Calculations on Ni3Si(111) grown on Ni3Ge(111) with r²SCAN+rVV10 yield a separation work of 4.68 J m⁻², a smallest cross-interface atomic separation of 2.43 angstrom and a work function of the film minus that of the substrate of 0.0360 eV.
Calculations on R-3m RbSmSe2(10-14) on P63/mmc AgAlO2(11-20) with r²SCAN+rVV10 yield a separation work of 0.780 J m⁻², a smallest cross-interface atomic separation of 2.14 angstrom and an interface dipole Δ of -0.203 eV.